Crystal & Symmetry & Theory & Monolayer ionization potential [eV] & Vacuum level difference across the freestanding monolayer [eV] & Calculated Eg(monolayer) − Eg(bulk) [eV] & net sheet magnetisation of a free-standing layer [μB per nm²] \\
\hline
In2Bi2Te5 & P-3m1 & rev-vdW-DF2 & 4.79 & 0.00 & 0.00 & 0 \\